First-principles data

TiNb2C2 [C2/c] was studied in r2SCAN meta-GGA, where its Re(ε) at 633 nm equals 0.73 and its imaginary part of the relative permittivity at 633 nm equals 21.